Calculated properties

Task: estimate the r²SCAN result for TaPd6Ga (P4/mmm).
Answer: unit cell volume 119.4 Å³ and number of atoms in the cell 8

Q: What does PET-OMAD-S (machine-learned potential) give for Al$_{2}$AsP (Pmn2$_{1}$, no. 31)?
A: The volume of the unit cell is 346.0 Å³ and the number of atoms in the cell is 16.

Q: What does r²SCAN give for AuLi$_{5}$O$_{4}$ (C2/m, no. 12)?
A: The cell volume (20 atoms) is 202.6 Å³.

Task: estimate the LDA result for HfWGa4 (F-43m).
Answer: unit cell volume 359.4 Å³, number of atoms in the cell 24 and volume per atom 14.97 Å³

Task: estimate the r²SCAN result for MoIrCu2Al2 (Fmm2).
Answer: volume of the conventional unit cell (Z = 4) 331.5 Å³

Task: estimate the r²SCAN result for Y2Mo3Sn4 (Immm).
Answer: unit cell volume 2470 Å³ and number of atoms in the cell 108

Task: estimate the PBE result for GePd$_{4}$Si (P$\bar{6}$m2, no. 187).
Answer: volume of the unit cell 89.30 Å³ and number of atoms in the cell 6

Task: estimate the PBEsol result for CdSe$_{2}$Te$_{2}$Zn$_{3}$ (R3m, no. 160).
Answer: unit cell volume (hexagonal axes) 636.3 Å³, number of atoms in the cell 24 and volume per atom 26.51 Å³

Q: What does r2SCAN+D3 give for Ga$_{3}$Nb$_{5}$ (I4/mcm, no. 140)?
A: The cell volume V (Z = 4) is 529.6 Å³ and the volume per atom is 16.55 Å³.

Q: What does LAK give for Mg2ZnP2 (P2/m)?
A: The unit cell volume (10 atoms) is 184.7 Å³.

Q: What does r²SCAN give for BeF$_{2}$ (Fm$\bar{3}$m, no. 225)?
A: The cell volume (Z = 4) is 92.98 Å³.

Task: estimate the SevenNet-l3i5 (machine-learned potential) result for Sr2AsCl (R-3m).
Answer: unit cell volume (hexagonal axes, Z = 3) 382.3 Å³